[a photovoltaic cell's simulation (drift-diffusion, with G0W0's gap and AMSET on r2SCAN's bands)] ordered Mg0.5Cd0.5Se (space group Pmn21, #31), light: 450, lifetime: 1, gap: G0W0, bands: semilocal: power conversion efficiency under 450 nm laser illumination = 0.00 %